Simulation summary

According to r2SCAN with HSE06 band edges, magnesium incorporated on the aluminum sublattice in monoclinic aluminum orthoniobate (defect formation energy minimized over growth conditions) has a formation energy with Fermi level at valence band top (charge +1) of 1.93 eV, a formation energy with Fermi level at valence band top (charge 0) of 2.59 eV and a formation energy with Fermi level at valence band top (charge -1) of 3.62 eV.
According to r2SCAN with HSE06 band edges, nitrogen incorporated on the oxygen sublattice in SrCa4O5 (C2/m, no. 12) (2c site (0, 0, 0.5), most favorable growth conditions for this defect) has a formation energy with Fermi level at valence band top (charge +2) of -0.34 eV, a formation energy with Fermi level at valence band top (charge +1) of 0.07 eV, a formation energy with Fermi level at valence band top (charge 0) of 1.19 eV and a formation energy with Fermi level at valence band top (charge -1) of 3.60 eV.
According to r2SCAN with HSE06 band edges, interstitial Cu in beta-SrCN2 (R-3m) (in the growth that favours it most) (remark: further charges may be stable) has a formation energy with Fermi level at valence band top (charge +2) of 0.09 eV, a formation energy with Fermi level at valence band top (charge +1) of 0.14 eV, a formation energy with Fermi level at valence band top (charge 0) of 3.57 eV and a formation energy with Fermi level at valence band top (charge -1) of 6.93 eV.
According to r2SCAN with HSE06 band edges, Er on Bi's site in ErBi2O4Cl (P4/mmm) (in the growth that favours it most) (remark: further charges may be stable) has a formation energy with Fermi level at valence band top (charge 0) of 0.42 eV.
At the r2SCAN+rVV10 with HSE06 band edges level, tellurium on the selenium site in Zn2TeSe (P3m1, no. 156) (defect formation energy minimized over growth conditions) shows a formation energy with Fermi level at valence band top (charge 0) of -0.08 eV.
At the r2SCAN with HSE06 band edges level, aluminum incorporated on the tin sublattice in La2SnS5 (Pbam, no. 55) (defect formation energy minimized over growth conditions) (remark: further charges may be stable) shows a formation energy with Fermi level at valence band top (charge +1) of 1.25 eV and a formation energy with Fermi level at valence band top (charge -1) of 1.24 eV.
At the r2SCAN+rVV10 with HSE06 band edges level, Cl on Se's site in AgBiP2Se6 (R-3) (site 18f at 0.0 0.37 0.63, in the growth that favours it most) (remark: further charges may be stable) shows a formation energy with Fermi level at valence band top (charge +1) of 0.09 eV and a formation energy with Fermi level at valence band top (charge -1) of 1.74 eV.
At the r2SCAN+rVV10 with HSE06 band edges level, interstitial sulfur in wurtzite cadmium monosulfide (P63mc, no. 186) (defect formation energy minimized over growth conditions) shows a formation energy with Fermi level at valence band top (charge +3) of 1.14 eV, a formation energy with Fermi level at valence band top (charge +2) of 0.61 eV, a formation energy with Fermi level at valence band top (charge +1) of 0.81 eV, a formation energy with Fermi level at valence band top (charge 0) of 1.47 eV and a formation energy with Fermi level at valence band top (charge -2) of 6.03 eV.
At the r2SCAN with HSE06 band edges level, nitrogen incorporated on the oxygen sublattice in Sc11Nb3O24 (P1, no. 1) (Wyckoff site 1a, (x, y, z) = (0.59, 0.66, 0.62), atomic chemical potentials minimizing the defect formation energy) shows a formation energy with Fermi level at valence band top (charge +3) of -2.64 eV, a formation energy with Fermi level at valence band top (charge +2) of -1.34 eV, a formation energy with Fermi level at valence band top (charge 0) of 2.68 eV and a formation energy with Fermi level at valence band top (charge -1) of 4.27 eV.
According to r2SCAN with HSE06 band edges, interstitial copper in SrCuAs (P63/mmc, no. 194) (defect formation energy minimized over growth conditions) has a formation energy with Fermi level at valence band top (charge +2) of 3.10 eV, a formation energy with Fermi level at valence band top (charge +1) of 2.31 eV, a formation energy with Fermi level at valence band top (charge 0) of 2.72 eV and a formation energy with Fermi level at valence band top (charge -1) of 2.84 eV.
At the r2SCAN with HSE06 band edges level, interstitial oxygen in monoclinic hafnium(IV) oxide (defect formation energy minimized over growth conditions) shows a formation energy with Fermi level at valence band top (charge +2) of 1.33 eV, a formation energy with Fermi level at valence band top (charge +1) of 1.94 eV, a formation energy with Fermi level at valence band top (charge 0) of 2.94 eV, a formation energy with Fermi level at valence band top (charge -1) of 5.54 eV and a formation energy with Fermi level at valence band top (charge -2) of 7.58 eV.
According to r2SCAN with HSE06 band edges, P on S's site in SnS2 (Fd-3m) (in the growth that favours it most) (remark: further charges may be stable) has a formation energy with Fermi level at valence band top (charge +2) of 0.02 eV, a formation energy with Fermi level at valence band top (charge +1) of 1.23 eV, a formation energy with Fermi level at valence band top (charge 0) of 1.79 eV and a formation energy with Fermi level at valence band top (charge -1) of 3.01 eV.
According to r2SCAN+rVV10 with HSE06 band edges, Nb on Mo's site in W7MoSe16 (P-6m2) (in the growth that favours it most) has a formation energy with Fermi level at valence band top (charge 0) of 0.36 eV and a formation energy with Fermi level at valence band top (charge -1) of 0.45 eV.
According to r2SCAN+rVV10 with HSE06 band edges, a missing aluminum atom in Mg2Al2S5 (P-3m1, no. 164) (defect formation energy minimized over growth conditions) (remark: further charges may be stable) has a formation energy with Fermi level at valence band top (charge +1) of 1.15 eV, a formation energy with Fermi level at valence band top (charge 0) of 1.95 eV, a formation energy with Fermi level at valence band top (charge -1) of 2.80 eV, a formation energy with Fermi level at valence band top (charge -2) of 4.29 eV and a formation energy with Fermi level at valence band top (charge -3) of 5.70 eV.
According to r2SCAN with HSE06 band edges, P on Si's site in Ca3Al2Si3O12 (Ia-3d) (in the growth that favours it most) has a formation energy with Fermi level at valence band top (charge +1) of -3.43 eV and a formation energy with Fermi level at valence band top (charge -1) of 8.74 eV.
According to r2SCAN with HSE06 band edges, nitrogen incorporated on the oxygen sublattice in NaPrO2 (I41/amd, no. 141) (defect formation energy minimized over growth conditions) (remark: further charges may be stable) has a formation energy with Fermi level at valence band top (charge 0) of 1.67 eV and a formation energy with Fermi level at valence band top (charge -1) of 3.91 eV.
At the r2SCAN with HSE06 band edges level, Sn on Bi's site in Sr2Bi2O2Se3 (C2/m) (in the growth that favours it most) (remark: further charges may be stable) shows a formation energy with Fermi level at valence band top (charge +1) of 0.64 eV, a formation energy with Fermi level at valence band top (charge 0) of 1.17 eV and a formation energy with Fermi level at valence band top (charge -1) of 1.60 eV.
At the r2SCAN with HSE06 band edges level, manganese incorporated on the gallium sublattice in Ga2SiS (I-42d, no. 122) (defect formation energy minimized over growth conditions) (remark: further charges may be stable) shows a formation energy with Fermi level at valence band top (charge -1) of 2.21 eV and a formation energy with Fermi level at valence band top (charge -2) of 4.63 eV.
According to r2SCAN+rVV10 with HSE06 band edges, lithium incorporated on the strontium sublattice in Ra2SrSe3 (P-3m1, no. 164) (defect formation energy minimized over growth conditions) (remark: further charges may be stable) has a formation energy with Fermi level at valence band top (charge +3) of 0.83 eV, a formation energy with Fermi level at valence band top (charge +2) of 1.07 eV, a formation energy with Fermi level at valence band top (charge +1) of 1.60 eV, a formation energy with Fermi level at valence band top (charge 0) of 1.47 eV and a formation energy with Fermi level at valence band top (charge -1) of 2.21 eV.
At the r2SCAN with HSE06 band edges level, interstitial nitrogen in disilicon dinitride oxide (Si2ON2) (Cmc21, no. 36) (defect formation energy minimized over growth conditions) shows a formation energy with Fermi level at valence band top (charge +1) of 4.45 eV, a formation energy with Fermi level at valence band top (charge 0) of 5.46 eV, a formation energy with Fermi level at valence band top (charge -1) of 8.81 eV and a formation energy with Fermi level at valence band top (charge -2) of 13.38 eV.
According to r2SCAN+rVV10 with HSE06 band edges, fluorine incorporated on the selenium sublattice in HgGa4As4Se (R3m, no. 160) (defect formation energy minimized over growth conditions) has a formation energy with Fermi level at valence band top (charge +1) of 0.25 eV, a formation energy with Fermi level at valence band top (charge 0) of 1.17 eV and a formation energy with Fermi level at valence band top (charge -1) of 1.39 eV.
According to r2SCAN with HSE06 band edges, F on Se's site in Cu3VSe4 (P-43m) (in the growth that favours it most) has a formation energy with Fermi level at valence band top (charge +1) of 1.25 eV, a formation energy with Fermi level at valence band top (charge 0) of 1.87 eV and a formation energy with Fermi level at valence band top (charge -1) of 3.13 eV.
At the r2SCAN with HSE06 band edges level, Se vacancy in LaBiCu2O2Se2 (P4mm) (site 1a at 0 0 0.48, in the growth that favours it most) (remark: further charges may be stable) shows a formation energy with Fermi level at valence band top (charge +2) of 0.65 eV and a formation energy with Fermi level at valence band top (charge 0) of 1.98 eV.
At the r2SCAN+rVV10 with HSE06 band edges level, nitrogen incorporated on the sulfur sublattice in CdIn4As4S (R3m, no. 160) (defect formation energy minimized over growth conditions) shows a formation energy with Fermi level at valence band top (charge 0) of 2.47 eV and a formation energy with Fermi level at valence band top (charge -1) of 2.51 eV.